Calculated properties

| Formula | Symmetry | System | Functional | Result |
|---|---|---|---|---|
| (Ag$_x$Cu$_{1-x}$)$_2$ZnSiS$_4$ (x = 0.125) | Pc, #7 | configurationally random alloy | r2SCAN | mixing energy per atom (ΔE$_{mix}$) 5.6 meV atom⁻¹; enthalpic interaction parameter 0.206 eV per shared site; mass per unit volume 4.09 g/cc; excess volume relative to Vegard's law 0.0 % |
| monoclinic Cd$_2$P$_3$Cl | C2/c, #15 | - | r2SCAN | elastic stiffness constant C$_{44}$ 26.7 GPa; elastic stiffness constant C$_{55}$ 22.7 GPa; elastic stiffness constant C$_{66}$ 32.9 GPa; elastic stiffness constant C$_{15}$ -6.2 GPa; elastic stiffness constant C$_{25}$ -5.3 GPa; elastic stiffness constant C$_{35}$ -6.7 GPa |
| tetragonal WNi$_9$Zn$_2$ | P4/mmm, #123 | - | r2SCAN | avg. Bader charge (W) 0.87 e; avg. Bader charge (Ni) -0.16 e; avg. Bader charge (Zn) 0.31 e |
| manganosite (manganese(II) oxide) | - | neutral vacant oxygen site (Va$_{\mathrm{O}}$), at the O-rich extreme | r2SCAN+U | defect formation enthalpy ΔH$_f$ 5.29 eV |